Formula & Symmetry & Case & Method & Result \\
\hline
monoclinic Ti2Sr2O5 & C2/m & - & r2SCAN+U & nearest-neighbour Ti–O distance 1.91 angstrom; nearest-neighbour Sr–O distance 2.56 angstrom \\
monoclinic MgCa5Te6 & C2/m & - & r2SCAN+rVV10 & mean Ca on-site force constant 66 N/m; mean Mg on-site force constant 32 N/m; mean Te on-site force constant 74 N/m \\
rhombohedral Na3LaSe3 & R-3 & - & LDA (VWN) & average electron effective mass 0.32 mₑ \\
monoclinic Mo2BaH8 & Cm & - & r2SCAN & atomic volume 10.1 Å^3/atom \\
monoclinic Ni2Hf4AsP & Pm & - & r2SCAN & resistivity–mean free path product along the worst axis 48.7 ×10⁻¹⁶ Ω m² \\
triclinic SrAgHF6 & P-1 & - & r2SCAN & average atomic basin volume of silver from Bader analysis 15.1 Å3; average atomic basin volume of strontium from Bader analysis 16.7 Å3; average atomic basin volume of hydrogen from Bader analysis 0.8 Å3; average atomic basin volume of fluorine from Bader analysis 14.6 Å3 \\
rhombohedral ordered Mg0.5Hg0.5Se & R3m & - & PBEsol & min. optical phonon freq. at Γ (imag. as negative) 31.51 cm^-1; κ_ph(300 K) perpendicular to the c axis 2.687 W m-1 K-1 \\
tetragonal Ga2Al2ScN5 & I-4m2 & - & r2SCAN & average electron effective mass 0.58 mₑ \\
Ba2AgAs & Fm-3m & at 300 K & r2SCAN+rVV10 & phononic part of the thermal conductivity 1.1 W m-1 K-1; lattice thermal conductivity κ_pure of isotopically pure material 1.1 W m-1 K-1; phonon thermal conductivity for a grain size of 100 nm 0.91 W m-1 K-1; lattice component of thermal diffusivity 0.83 mm²/s; C_V/V 1.29 MJ/(m³ K); mode-heat-capacity-weighted average anharmonic linewidth as a percentage of frequency 3.2 \\
tetragonal NbDyO4 & - & Mg dopant on a Dy site (MgDy), at the chemical potential limit most favorable to the defect & r2SCAN with HSE06 band edges & ΔH_f (E_F = E_VBM + E_g/2) 0.63 eV \\
La3Mg2Al & P4/mmm & - & r2SCAN & modulus of elasticity in shear 21.5 GPa; Young's modulus 54.1 GPa; Poisson's ratio 0.26; crystal density 4.50 g/cc; K 37.1 GPa; universal anisotropy index A^U 2.7 \\
monoclinic V2CoS4 & C2/m & - & r2SCAN & percent change in lattice parameter a per 1% change in volume 0.43; percentage b-axis strain at 1% volumetric strain 0.29; percent c-axis strain at 1% volumetric strain 0.28 \\
orthorhombic FeMnGe & Pmmn & Al dopant on a Fe site (AlFe), 1/8 substitution & r2SCAN & a-axis lattice constant 3.164 angstrom; cell length b 3.902 angstrom; unit-cell edge length c 6.577 angstrom; mean dopant-site bond length (CN = 10) 2.589 angstrom; change in average atomic volume 1.201 % \\
rhombohedral AgSr2N & R-3m & - & r2SCAN+rVV10 & 11 component of the elastic stiffness tensor in Voigt notation 75.7 GPa; 12 component of the elastic stiffness tensor in Voigt notation 25.0 GPa; 13 component of the elastic stiffness tensor in Voigt notation 24.7 GPa; 33 component of the elastic stiffness tensor in Voigt notation 76.8 GPa; 44 component of the elastic stiffness tensor in Voigt notation 22.4 GPa; 14 component of the elastic stiffness tensor in Voigt notation 9.1 GPa \\
InGaAlSb3 & Imm2 & Sn on In's site & HSE06 & E(+/0) - E_VBM 0.95 eV; E_CBM - E(+/0) 0.00 eV \\
orthorhombic AuCu4 & Immm & - & r2SCAN & Cu 3d PDOS at E_F (states/eV/Cu atom) 0.097; Au 5d PDOS at E_F (states/eV/Au atom) 0.082 \\